First-principles data

At the r2SCAN level, Cu5Au (space group C2/m) shows a lowest optical phonon frequency at Γ (imaginary shown as negative) of 90.48 cm^-1.
According to r2SCAN, In3SbTe2 (space group Immm) (P = 2 GPa) has a lowest optical phonon frequency at Γ (imaginary shown as negative) of 49.99 cm^-1.
According to r2SCAN, Ca2GeSiN4 (space group I-4) has a lowest optical phonon frequency at Γ (imaginary shown as negative) of 147.4 cm^-1, a ⟨ε_∞⟩ of 4.910, a directionally averaged long-wavelength refractive index of 2.216 and a linear birefringence (e-ray index minus o-ray index) of -0.052.
According to r2SCAN, PtNi (space group R-3m) has a lowest optical phonon frequency at Γ (imaginary shown as negative) of 130.2 cm^-1.
At the r2SCAN level, KInO2 (space group R-3m) (using the KLuO2 cell parameters) shows a lowest optical phonon frequency at Γ (imaginary shown as negative) of 103.7 cm^-1, a ⟨ε_∞⟩ of 3.653, a directionally averaged long-wavelength refractive index of 1.911 and a linear birefringence (e-ray index minus o-ray index) of -0.193.
At the MACE-MPA-0 (machine-learned potential) level, Mg4Au4GaSn3 (space group P-43m) shows a lowest optical phonon frequency at Γ (imaginary shown as negative) of 58.25 cm^-1.
At the HSE06 level, CaLaCoGa (space group F-43m) (remark: not the ground state) shows a lowest optical phonon frequency at Γ (imaginary shown as negative) of 86.34 cm^-1.
According to PBEsol, BaNi2P2 (space group I4/mmm) (P = 3 GPa) has a lowest optical phonon frequency at Γ (imaginary shown as negative) of 110.8 cm^-1.
At the PET-OMAD-S (machine-learned potential) level, Ti2RuMoN4 (space group P-6m2) shows a lowest optical phonon frequency at Γ (imaginary shown as negative) of -186.1 cm^-1.
At the EAM (force field) level, CoPt2Pd (space group P4/mmm) shows a lowest optical phonon frequency at Γ (imaginary shown as negative) of 78.00 cm^-1.
At the r2SCAN+D3(BJ) level, WTiSe3Te (space group P3m1) (-1.5% biaxial strain in the (0001) plane) shows a lowest optical phonon frequency at Γ (imaginary shown as negative) of 14.41 cm^-1.
According to r2SCAN, Na2CdSTe (space group P3m1) has a lowest optical phonon frequency at Γ (imaginary shown as negative) of 76.55 cm^-1.
According to r2SCAN+rVV10, FeC2N2S2 (space group C2/m) (+1.5% uniaxial strain along [100], other dimensions held) (remark: not the ground state) has a lowest optical phonon frequency at Γ (imaginary shown as negative) of 125.7 cm^-1.
According to PET-MAD-S 1.6 (machine-learned potential), Mg2HgZnSe4 (space group R3m) has a lowest optical phonon frequency at Γ (imaginary shown as negative) of 23.69 cm^-1, an isotropic average of the lattice thermal conductivity tensor at 300 K of 2.316 W/(m K), a κ_L perpendicular to c at 300 K of 3.112 W/(m K), a lattice thermal conductivity parallel to c (300 K) of 0.724 W/(m K) and an isotropic average of the lattice thermal conductivity tensor at 300 K in the absence of isotopic disorder of 2.387 W/(m K).
At the PBEsol level, RhCu2Al4 (space group R-3m) shows a lowest optical phonon frequency at Γ (imaginary shown as negative) of 106.6 cm^-1, a phonon-limited basal-plane resistivity at 300 K of 13.38 μΩ cm, a c-axis electron-phonon resistivity at 300 K of 17.77 μΩ cm, a λ_e-ph of 0.495 and an electronic mean free path ℓ at 300 K of 8.353 nm.
According to PET-MAD-S 1.6 (machine-learned potential), B2 LiPd ((111) biaxial strain, ε = +1%) has a lowest optical phonon frequency at Γ (imaginary shown as negative) of 365.7 cm^-1.
According to SevenNet-l3i5 (machine-learned potential), Co5B2 (space group C2/c) has a lowest optical phonon frequency at Γ (imaginary shown as negative) of 103.5 cm^-1.
According to r2SCAN, AlIn3P4 (space group P-43m) (-3% strain along the [111] axis, no transverse cell relaxation) has a lowest optical phonon frequency at Γ (imaginary shown as negative) of 66.55 cm^-1, a ⟨ε_∞⟩ of 8.795 and a directionally averaged long-wavelength refractive index of 2.966.
According to optB88-vdW, HfPtS4 (space group P-3m1) ((0001) biaxial strain, ε = +1%) has a lowest optical phonon frequency at Γ (imaginary shown as negative) of 36.15 cm^-1.
According to SevenNet-l3i5 (machine-learned potential), Ge2N2O (space group I4/mmm) has a lowest optical phonon frequency at Γ (imaginary shown as negative) of 87.89 cm^-1.
At the PET-OMat-S (machine-learned potential) level, ZnNiP (space group F-43m) shows a lowest optical phonon frequency at Γ (imaginary shown as negative) of 133.0 cm^-1.
At the PBEsol level, MnFePd (space group I4mm) (remark: not the ground state; doubtful: the cells may be in different spin or electronic states, so their differences needn't come from the stated change) shows a lowest optical phonon frequency at Γ (imaginary shown as negative) of 137.7 cm^-1.
At the PET-OMAD-S (machine-learned potential) level, TaZnSi2 (space group P4/mmm) shows a lowest optical phonon frequency at Γ (imaginary shown as negative) of 106.1 cm^-1.
According to PBEsol, tetragonal VIr has a lowest optical phonon frequency at Γ (imaginary shown as negative) of 177.9 cm^-1.